Computed values

According to rev-vdW-DF2, chromium diselenide (CrSe₂) (space group P3̄m1, no. 164) has a unit cell volume (Z = 1) of 59.35 Å³ and a volume per atom of 19.78 Å³.